Simulation summary

r2SCAN gives Sc3Ta2NbC6 (space group #12) an average interband dielectric loss factor ε″ over the 800–2500 nm band of 25. r2SCAN gives ordered ZrSb0.5P0.5 (space group #194) an average interband dielectric loss factor ε″ over the 800–2500 nm band of 34. r2SCAN predicts that La2C2Cl (space group C2/c) has an average interband dielectric loss factor ε″ over the 800–2500 nm band of 8.5. r2SCAN predicts that SrCa2Ga6 (space group #191) has an average interband dielectric loss factor ε″ over the 800–2500 nm band of 14. r2SCAN gives TiZn2Al (space group #123) an average interband dielectric loss factor ε″ over the 800–2500 nm band of 21. r2SCAN gives RhPt6Zn (space group #123) an average interband dielectric loss factor ε″ over the 800–2500 nm band of 62. r2SCAN gives Mg3Pd4Cu (space group R-3m) an average interband dielectric loss factor ε″ over the 800–2500 nm band of 29. r2SCAN gives Hf3Ru4Ga (space group #166) an average interband dielectric loss factor ε″ over the 800–2500 nm band of 16.